Ba4As in Pm-3m / LAK / heat of formation -0.5 eV per atom
Ba2Ag5SbSe5S in Cm, #8 / r²SCAN / heat of formation -0.8 eV per atom
Rh3In3Ga in R-3m, #166 / r²SCAN / heat of formation -0.5 eV per atom
La2MgRh3Sn4 in P-4m2, #115 / r²SCAN / heat of formation -0.7 eV per atom
Ag2ZrSe2S in C2/m, #12 / r²SCAN / heat of formation -0.8 eV per atom
Au3In3Sb in R-3, #148 / PBEsol / heat of formation -0.1 eV per atom
Pb10O4(BO3)3I3 in Cc, #9 / r²SCAN / heat of formation -1.6 eV per atom
Ba2Mg2SnSi in P4mm, #99 / r²SCAN / heat of formation -0.6 eV per atom
Ir4Cd4AlB in C2/m, #12 / PET-OMAD-S (machine-learned potential) / heat of formation -0.1 eV per atom
BaIrZn3 in I4mm, #107 / vdW-DF (remark: doubtful: it includes the strain energy of another functional's geometry) / heat of formation -0.3 eV per atom
KNa2NpF6 in R3, #146 / r²SCAN / heat of formation -3.4 eV per atom
LaPtAl in Pnma / r²SCAN / heat of formation -1.1 eV per atom